{"compound": "Ba2PO3N", "space_group": "Pnma, orthorhombic", "method": "r²SCAN", "O a-axis RMS displacement at 298 K [Å]": 0.104, "root-mean-square displacement of oxygen atoms along b at 298 K [Å]": 0.115, "u_rms,∥c(O, 298 K) [Å]": 0.118, "N a-axis RMS displacement at 298 K [Å]": 0.094, "root-mean-square displacement of nitrogen atoms along b at 298 K [Å]": 0.111, "u_rms,∥c(N, 298 K) [Å]": 0.082}
{"compound": "HfH2S", "space_group": "R3m, rhombohedral", "method": "r²SCAN", "u_rms,∥c(Hf, 298 K) [Å]": 0.057, "root-mean-square displacement of hafnium perpendicular to the c axis at 298 K [Å]": 0.057, "u_rms,∥c(H, 298 K) [Å]": 0.146, "root-mean-square displacement of hydrogen perpendicular to the c axis at 298 K [Å]": 0.128, "u_rms,∥c(S, 298 K) [Å]": 0.058, "root-mean-square displacement of sulfur perpendicular to the c axis at 298 K [Å]": 0.069}